Simulation summary

According to HSE06 + SOC, mobile electrons in gold indium tin sulfide (AuInSnS$_{3}$) (Cmcm) has a thermoelectric power at 600 K and a carrier density of 1e+18 cm⁻³ of -626 μV K⁻¹, a thermoelectric power at 600 K and a carrier density of 1e+19 cm⁻³ of -429 μV K⁻¹, a thermoelectric power at 600 K and a carrier density of 1e+20 cm⁻³ of -236 μV K⁻¹ and a thermoelectric power at 600 K and a carrier density of 1e+21 cm⁻³ of -82 μV K⁻¹.
According to r2SCAN + SOC, mobile electrons in lanthanum gallium oxide (LaGaO$_{3}$) (I4/mcm) has a thermoelectric power at 600 K and a carrier density of 1e+18 cm⁻³ of -534 μV K⁻¹, a thermoelectric power at 600 K and a carrier density of 1e+19 cm⁻³ of -338 μV K⁻¹, a thermoelectric power at 600 K and a carrier density of 1e+20 cm⁻³ of -159 μV K⁻¹ and a thermoelectric power at 600 K and a carrier density of 1e+21 cm⁻³ of -55 μV K⁻¹.
According to r2SCAN + SOC, mobile electrons in melilite-type Ho$_{2}$Be$_{2}$SiO$_{7}$ has a thermoelectric power at 600 K and a carrier density of 1e+18 cm⁻³ of -518 μV K⁻¹, a thermoelectric power at 600 K and a carrier density of 1e+19 cm⁻³ of -322 μV K⁻¹, a thermoelectric power at 600 K and a carrier density of 1e+20 cm⁻³ of -143 μV K⁻¹ and a thermoelectric power at 600 K and a carrier density of 1e+21 cm⁻³ of -35 μV K⁻¹.
According to r2SCAN + SOC, mobile electrons in W$_{3}$MoSe$_{4}$S$_{4}$ (P$\bar{6}$m2) (remark: The undoped crystal's own electrons and holes change the coefficient by 10 μV/K or more up to 10¹⁹ per cm³ at 900 K, and the second set's often at heavier doping and lower temperature too. Those values hang on the gap, and on giving electrons and holes the same relaxation time. r2SCAN usually makes a gap too narrow. HSE06 gives these bands a gap of 0.95 eV) has a thermoelectric power at 600 K and a carrier density of 1e+18 cm⁻³ of -575 μV K⁻¹, a thermoelectric power at 600 K and a carrier density of 1e+19 cm⁻³ of -381 μV K⁻¹, a thermoelectric power at 600 K and a carrier density of 1e+20 cm⁻³ of -190 μV K⁻¹ and a thermoelectric power at 600 K and a carrier density of 1e+21 cm⁻³ of -77 μV K⁻¹.
According to HSE06 + SOC, mobile electrons in magnesium cadmium oxide (MgCd$_{3}$O$_{4}$) (Cmmm) has a thermoelectric power at 600 K and a carrier density of 1e+18 cm⁻³ of -384 μV K⁻¹, a thermoelectric power at 600 K and a carrier density of 1e+19 cm⁻³ of -196 μV K⁻¹ and a thermoelectric power at 600 K and a carrier density of 1e+20 cm⁻³ of -62 μV K⁻¹.
At the r2SCAN + SOC level, mobile electrons in defect chalcopyrite HgGa$_{2}$Te$_{4}$ (remark: The undoped crystal's own electrons and holes change the coefficient by 10 μV/K or more up to 10¹⁸ per cm³ at 900 K, and the second set's often at heavier doping and lower temperature too. Those values hang on the gap, and on giving electrons and holes the same relaxation time. r2SCAN usually makes a gap too narrow. HSE06 gives these bands a gap of 1.25 eV) shows a thermoelectric power at 600 K and a carrier density of 1e+18 cm⁻³ of -498 μV K⁻¹, a thermoelectric power at 600 K and a carrier density of 1e+19 cm⁻³ of -304 μV K⁻¹, a thermoelectric power at 600 K and a carrier density of 1e+20 cm⁻³ of -139 μV K⁻¹ and a thermoelectric power at 600 K and a carrier density of 1e+21 cm⁻³ of -52 μV K⁻¹.
According to r2SCAN + SOC, mobile electrons in BiTeO$_{4}$ (C2) has a thermoelectric power at 600 K and a carrier density of 1e+18 cm⁻³ of -634 μV K⁻¹, a thermoelectric power at 600 K and a carrier density of 1e+19 cm⁻³ of -437 μV K⁻¹, a thermoelectric power at 600 K and a carrier density of 1e+20 cm⁻³ of -252 μV K⁻¹ and a thermoelectric power at 600 K and a carrier density of 1e+21 cm⁻³ of -105 μV K⁻¹.
At the HSE06 + SOC level, electrons in La2GaAlO6 (C2/m) shows a thermoelectric power at 600 K and a carrier density of 1e+18 cm⁻³ of -509 μV K⁻¹, a thermoelectric power at 600 K and a carrier density of 1e+19 cm⁻³ of -313 μV K⁻¹ and a thermoelectric power at 600 K and a carrier density of 1e+20 cm⁻³ of -135 μV K⁻¹.
According to r2SCAN + SOC, hole carriers in yttrium bismuth oxide (YBiO$_{4}$) (C2/c) (remark: The undoped crystal's own electrons and holes change the coefficient by 10 μV/K or more up to 10¹⁸ per cm³ at 900 K, and the second set's often at heavier doping and lower temperature too. Those values hang on the gap, and on giving electrons and holes the same relaxation time. r2SCAN usually makes a gap too narrow. HSE06 gives these bands a gap of 2.27 eV) has a thermoelectric power at 600 K and a carrier density of 1e+18 cm⁻³ of 775 μV K⁻¹, a thermoelectric power at 600 K and a carrier density of 1e+19 cm⁻³ of 577 μV K⁻¹, a thermoelectric power at 600 K and a carrier density of 1e+20 cm⁻³ of 380 μV K⁻¹ and a thermoelectric power at 600 K and a carrier density of 1e+21 cm⁻³ of 196 μV K⁻¹.
At the HSE06 + SOC level, mobile electrons in In$_{3}$AsSe$_{3}$ (Cm) shows a thermoelectric power at 600 K and a carrier density of 1e+18 cm⁻³ of -314 μV K⁻¹, a thermoelectric power at 600 K and a carrier density of 1e+19 cm⁻³ of -139 μV K⁻¹ and a thermoelectric power at 600 K and a carrier density of 1e+20 cm⁻³ of -45 μV K⁻¹.
According to HSE06 + SOC, hole carriers in zirconium telluride (ZrTe$_{5}$) (Cm) has a thermoelectric power at 600 K and a carrier density of 1e+18 cm⁻³ of 171 μV K⁻¹, a thermoelectric power at 600 K and a carrier density of 1e+19 cm⁻³ of 310 μV K⁻¹, a thermoelectric power at 600 K and a carrier density of 1e+20 cm⁻³ of 146 μV K⁻¹ and a thermoelectric power at 600 K and a carrier density of 1e+21 cm⁻³ of 42 μV K⁻¹.
At the HSE06 + SOC level, hole carriers in lithium tantalum oxide (LiTaO$_{3}$) (Pnma) shows a thermoelectric power at 600 K and a carrier density of 1e+18 cm⁻³ of 793 μV K⁻¹, a thermoelectric power at 600 K and a carrier density of 1e+19 cm⁻³ of 595 μV K⁻¹, a thermoelectric power at 600 K and a carrier density of 1e+20 cm⁻³ of 397 μV K⁻¹ and a thermoelectric power at 600 K and a carrier density of 1e+21 cm⁻³ of 204 μV K⁻¹.
At the HSE06 + SOC level, hole carriers in barium gallium antimonide (Ba$_{3}$Ga$_{2}$Sb$_{4}$) (C2/m) shows a thermoelectric power at 600 K and a carrier density of 1e+19 cm⁻³ of -3 μV K⁻¹ and a thermoelectric power at 600 K and a carrier density of 1e+21 cm⁻³ of 45 μV K⁻¹.
At the HSE06 + SOC level, electrons in As5Te7I (Cm) shows a thermoelectric power at 600 K and a carrier density of 1e+18 cm⁻³ of -504 μV K⁻¹, a thermoelectric power at 600 K and a carrier density of 1e+19 cm⁻³ of -365 μV K⁻¹, a thermoelectric power at 600 K and a carrier density of 1e+20 cm⁻³ of -180 μV K⁻¹ and a thermoelectric power at 600 K and a carrier density of 1e+21 cm⁻³ of -49 μV K⁻¹.
According to HSE06 + SOC, electrons in Bi2OF4 (C2/c) has a thermoelectric power at 600 K and a carrier density of 1e+18 cm⁻³ of -698 μV K⁻¹, a thermoelectric power at 600 K and a carrier density of 1e+19 cm⁻³ of -500 μV K⁻¹, a thermoelectric power at 600 K and a carrier density of 1e+20 cm⁻³ of -303 μV K⁻¹ and a thermoelectric power at 600 K and a carrier density of 1e+21 cm⁻³ of -117 μV K⁻¹.
According to HSE06 + SOC, hole carriers in Bi$_{2}$Si$_{3}$O$_{9}$ (P6$_{3}$/m) has a thermoelectric power at 600 K and a carrier density of 1e+18 cm⁻³ of 674 μV K⁻¹, a thermoelectric power at 600 K and a carrier density of 1e+19 cm⁻³ of 476 μV K⁻¹, a thermoelectric power at 600 K and a carrier density of 1e+20 cm⁻³ of 282 μV K⁻¹ and a thermoelectric power at 600 K and a carrier density of 1e+21 cm⁻³ of 115 μV K⁻¹.